DFT results

chromium ruthenium oxide (CrRuO₄) (I4₁md, No. 109) by r²SCAN+U => ρ × λ (worst axis) 481 ×10⁻¹⁶ Ω m², spin polarization of the current 100 %
Ti2Ni2InSb (I-42d) by r²SCAN + SOC (remark: The undoped crystal's own electrons and holes change the coefficient by 10 μV/K or more up to 10¹⁹ per cm³ at 600 K and up to 10²⁰ at 900 K, and the second set's often at heavier doping and lower temperature too. Those values, of which some even have their sign reversed, hang on the gap, and on giving electrons and holes the same relaxation time. HSE06 gives these bands a gap of 0.60 eV) => thermoelectric power of the undoped crystal at 300 K with density-of-states scattering -660 μV K⁻¹, thermoelectric power of the undoped crystal at 600 K with density-of-states scattering -362 μV K⁻¹, thermoelectric power of the undoped crystal at 900 K with density-of-states scattering -267 μV K⁻¹
intermetallic HfZrCuZn (F4̄3m, No. 216) by r2SCAN => real permittivity ε′ at 633 nm 1.7, imaginary part of the dielectric constant at a wavelength of 633 nm 20
As2Se3 (Pnma) by r²SCAN+rVV10 shifted to the HSE06 gap => refractive index along the a axis at 589 nm 3.97, index of refraction along b at a wavelength of 589 nm 5.81, RI at 589 nm (along c) 4.79; vs experimental value: As2Se3 (amorphous): refractive index = 2.83; As2Se3 (phase not stated): refractive index = 2.9 (single crystal, at 20000 nm, along c)
rubidium sodium cerium bromide (RbNa₂CeBr₆) (R3, No. 146) by r²SCAN+U => computed energy band gap 2.1 eV
Sc₆SeS₅ (C2/m, No. 12) by r²SCAN+rVV10 => volume 18 Å3/atom
intermetallic Ta₂WMo₆ (C2/m, No. 12) by MACE-MPA-0 (machine-learned potential) => volume 16 Å3/atom
Os(0001) in contact with rock salt-structured NbN(001) by r²SCAN+rVV10 => work of separation 3.54 J/m^2, W_adh (upper limit 2 × metal surface energy) 3.54 J/m^2, wetting angle θ 91.6 degrees, interfacial spacing d 2.27 Å